| formula | symmetry | theory | remark | result |
|---|---|---|---|---|
| Ni-Rh-Au-Ga compound NiRh₄AuGa₂ | P4/mmm, tetragonal | r²SCAN | - | total magnetic moment 2.83 μB per formula unit |
| NaNiSn | P4/nmm | r²SCAN | - | total spin moment 0.00 μB/formula unit |
| Fe-Co-Ga compound FeCo₂Ga | P4/mmm, tetragonal | r²SCAN | other calculations of this phase find no net moment | total magnetic moment 5.09 μB per formula unit |
| AgRuF₈ (silver ruthenium fluoride) | C2, monoclinic | GGA-PBE | - | magnetic moment per formula unit 0.00 μB |